DFT results

revTPSS predicts that SrMn2As2 (P-3m1) has a conventional cell volume (Z = 1) of 110.6 Å³.
MACE-MPA-0 (machine-learned potential) predicts that CoGaAl (P42/mmc) has a conventional cell volume (6 atoms) of 88.25 Å³.